First-principles data

AgSn₂GeAs₄ (I4̄2m, No. 121) was studied in r²SCAN+rVV10, where its unscreened plasma energy of free electrons equals 3.33 eV, its least unscreened plasma energy over polarisations equals 2.88 eV, its lowest plasmon equals 1.09 eV, its width of clear window above plasmon equals 0.00 eV, its sunlight absorbed by an opaque piece equals 61 % and its daylight through a 10 nm film equals 33 %.
Ti4Fe5Al (P4/mmm) was studied in DFT-r2SCAN, where its unscreened plasma energy of free electrons equals 3.58 eV, its least unscreened plasma energy over polarisations equals 2.27 eV, its lowest plasmon equals 16.82 eV, its sunlight absorbed by an opaque piece equals 45 %, its daylight through a 10 nm film equals 12 % and its width of hyperbolic range equals 0.00 eV.
Within DFT-r2SCAN, Mg₂Al₅ (C2/c, No. 15) is found to have a unscreened plasma energy of free electrons of 8.32 eV, a least unscreened plasma energy over polarisations of 7.68 eV, a lowest plasmon of 14.48 eV, a plasmonic quality −ε1/ε2 at 633 nm of 2.5, a sunlight absorbed by an opaque piece of 9 % and a daylight through a 10 nm film of 11 %.
Ba₂Au₅Ge₂ (P4/mmm, No. 123) was studied in DFT-r2SCAN, where its unscreened plasma energy of free electrons equals 4.51 eV, its least unscreened plasma energy over polarisations equals 2.49 eV, its lowest plasmon equals 10.62 eV, its plasmonic quality −ε1/ε2 at 633 nm equals 0.11 and its sunlight absorbed by an opaque piece equals 48 %.
Sr₂CaNi₇B₂ (R3̄m, No. 166) was studied in DFT-r2SCAN, where its unscreened plasma energy of free electrons equals 2.11 eV, its least unscreened plasma energy over polarisations equals 1.68 eV, its lowest plasmon equals 9.69 eV, its plasmonic quality −ε1/ε2 at 633 nm equals 0.25, its sunlight absorbed by an opaque piece equals 42 % and its daylight through a 10 nm film equals 31 %.
Within DFT-r2SCAN, ordered IrSn₀.₅Ge₀.₅ (Pmmn, No. 59) is found to have a unscreened plasma energy of free electrons of 5.60 eV, a least unscreened plasma energy over polarisations of 4.55 eV, a lowest plasmon of 19.65 eV, a plasmonic quality −ε1/ε2 at 633 nm of 0.18, a sunlight absorbed by an opaque piece of 43 % and a daylight through a 10 nm film of 27 %.
Ca2YScTe4 (P2/m) was studied in r²SCAN+rVV10, where its unscreened plasma energy of free electrons equals 3.64 eV, its least unscreened plasma energy over polarisations equals 2.91 eV, its lowest plasmon equals 15.43 eV, its sunlight absorbed by an opaque piece equals 66 %, its daylight through a 10 nm film equals 81 % and its width of hyperbolic range equals 0.12 eV.
Within DFT-r2SCAN, Ca₄AgGa₃ (Pmm2, No. 25) is found to have a unscreened plasma energy of free electrons of 3.65 eV, a least unscreened plasma energy over polarisations of 1.62 eV, a lowest plasmon of 11.86 eV, a plasmonic quality −ε1/ε2 at 633 nm of 0.60, a sunlight absorbed by an opaque piece of 37 % and a daylight through a 10 nm film of 38 %.
Within DFT-r2SCAN, Y3ScNi8 (R3m) is found to have a unscreened plasma energy of free electrons of 2.85 eV, a lowest plasmon of 10.72 eV, a plasmonic quality −ε1/ε2 at 633 nm of 0.43, a sunlight absorbed by an opaque piece of 36 %, a daylight through a 10 nm film of 22 % and a width of hyperbolic range of 0.00 eV.
ScZrCoRu (F4̄3m, No. 216) was studied in DFT-r2SCAN, where its unscreened plasma energy of free electrons equals 4.16 eV, its lowest plasmon equals 13.21 eV, its sunlight absorbed by an opaque piece equals 47 %, its daylight through a 10 nm film equals 20 % and its mean interband ε2 from 800 to 2500 nm equals 26.
Within DFT-r2SCAN, NdRh₃Si₂ (P6/mmm, No. 191) is found to have a unscreened plasma energy of free electrons of 5.16 eV, a least unscreened plasma energy over polarisations of 2.94 eV, a lowest plasmon of 18.01 eV, a sunlight absorbed by an opaque piece of 39 %, a daylight through a 10 nm film of 26 % and a width of hyperbolic range of 0.23 eV.
Y₃MgAu₄ (R3̄m, No. 166) was studied in DFT-r2SCAN, where its unscreened plasma energy of free electrons equals 4.46 eV, its least unscreened plasma energy over polarisations equals 4.20 eV, its lowest plasmon equals 12.23 eV, its plasmonic quality −ε1/ε2 at 633 nm equals 0.92, its sunlight absorbed by an opaque piece equals 34 % and its daylight through a 10 nm film equals 48 %.